Calculated properties

crystal	symmetry	functional	result
Tl3ScSb2Se6	C2/m, monoclinic	r2SCAN+rVV10	hole effective mass at 6 degrees from the crystallographic c direction 0.50 m0; hole effective mass at 6° from the normal to the bc plane 0.97 m0; m_h* along b 1.0 m0
CaZn2N2	P-3m1, trigonal	r2SCAN	effective mass of holes in the a–b plane 0.58 m0; hole effective mass along the c axis 1.6 m0
Lu(SeO3)F	P21/c, monoclinic	r2SCAN	hole effective mass at 17° from the normal to the ab plane 1.4 m0; m_h* along b 8.4 m0; hole effective mass m_h* at 17° from [100] 9.4 m0
Ag5VS4Cl2	Amm2	r2SCAN	m_h* along b 0.29 m0; hole mass along the a-axis 2.4 m0; hole effective mass along the c axis 2.9 m0
C20H14N2O8	P-1	r2SCAN+rVV10	hole effective mass at 20° from the normal to the ab plane 6.6 m0; hole effective mass m_h* at 17° to the [1−10] axis 23 m0
Pb2TiVO6	I4mm, tetragonal	r2SCAN+U	effective mass of holes in the a–b plane 4.6 m0
GdI2Br	C2/m	r2SCAN+rVV10	hole effective mass m_h* at 2° to the [101] axis 0.61 m0; m_h* along b 2.2 m0; hole effective mass m_h* at 4° to the [10−1] axis 2.5 m0
CsS2IO8	C2/m, monoclinic	r2SCAN	m_h* along b 2.9 m0; hole effective mass at 3° from the normal to the ab plane 25 m0